{"compound": "corundum-type Mg₄Ta₂O₉", "experimental value": "static permittivity = 11.5 (ceramic, at microwave frequency)", "method": "GGA-PBEsol", "static εr": 12}
{"compound": "Li₂CuO₂", "space_group": "Immm", "system": "at 300 K", "method": "r²SCAN", "intragranular κ_lat along the a axis (grain size 100 nm) [W m-1 K-1]": 26, "b-axis κph within one 100 nm crystallite [W m-1 K-1]": 10, "κL ∥ c (within one 100 nm grain) [W m-1 K-1]": 11}
{"compound": "SrMn₄O₈", "space_group": "C2/m", "system": "at 300 K", "method": "r2SCAN+U", "median vg (heat carriers, highest-κ direction) [km/s]": 4.2, "median lifetime of heat-carrying phonons along the direction of highest thermal conductivity [ps]": 3.7}
{"compound": "Ca₃Mg₂Al", "space_group": "P4/mmm", "method": "GGA-PBEsol", "remark": "without LO-TO splitting", "maximum zone-center phonon frequency (no LO-TO splitting) [cm-1]": 221}
{"compound": "BaAl₂Te₄", "space_group": "I422", "method": "r2SCAN+rVV10", "energy above the hull (EAH) [meV per atom]": 9, "cohesive energy per atom [eV/atom]": 3.87, "density [g/cc]": 4.74, "spin-orbit-corrected formation energy per atom [eV/atom]": -1.043}
{"compound": "ScTi2InN", "space_group": "P4/mmm", "method": "r²SCAN", "maximum ρλ over the transport axes [×10⁻¹⁶ Ω m²]": 23.5}
{"compound": "LaMg11Pt", "space_group": "C2/m", "method": "r²SCAN", "maximum ρλ over the transport axes [×10⁻¹⁶ Ω m²]": 19.5}
{"compound": "NbPt₂/Ge(100) metal-semiconductor junction", "method": "r2SCAN with HSE06 band edges", "remark": "this method failed its lab check", "electron injection barrier [eV]": 0.66, "hole injection barrier [eV]": -0.01}
{"compound": "Sc₅Bi₂As", "space_group": "Pnma", "method": "r²SCAN", "mean atomic volume [Å^3/atom]": 23}
{"compound": "Ca₂ScGaO", "space_group": "P4/mmm", "method": "r²SCAN", "Ca-3d N(EF) per eV per Ca atom": 0.13, "Sc-3d N(EF) per eV per Sc atom": 0.34, "Ga-4s N(EF) per eV per Ga atom": 0.003, "Ga-4p N(EF) per eV per Ga atom": 0.11, "O-2p N(EF) per eV per O atom": 0.001}
{"compound": "hexagonal RbMgF₃", "space_group": "P6₃/mmc", "system": "H interstitial, in the growth that favours it most", "method": "r2SCAN with HSE06 band edges", "defect formation energy at mid-gap [eV]": 1.63}
{"compound": "SrCa3Ti4O12", "space_group": "Pm", "method": "r2SCAN shifted to the HSE06 gap", "n∞": 2.22, "clamped-ion dielectric permittivity ε(∞)": 4.93, "optical constant n at 589 nm": 2.30, "long-wavelength birefringence": 0.009, "refractive-index anisotropy at 589 nm": 0.011, "Abbe coefficient": 20}
{"compound": "skutterudite CoAs3", "space_group": "Im-3", "method": "r2SCAN+D4", "remark": "without LO-TO splitting", "maximum zone-center phonon frequency (no LO-TO splitting) [cm-1]": 325}
{"compound": "LaNiAl3", "space_group": "Pnma", "method": "r²SCAN", "unscreened free-carrier plasma energy ħω_p [eV]": 3.18, "lowest principal unscreened plasma frequency [eV]": 2.23, "position of the lowest plasmon resonance [eV]": 14.13, "opaque-surface solar absorptance α_sol [%]": 43, "visible light transmittance of a 10 nm film [%]": 20, "width of the hyperbolic region [eV]": 0.00}
{"compound": "Y₃Ir₂Cu", "space_group": "Pnma", "method": "r²SCAN", "mean atomic volume [Å^3/atom]": 22}
{"compound": "NaAgFe₂S₄", "space_group": "Pc", "method": "HSE", "calculated band gap [eV]": 2.2}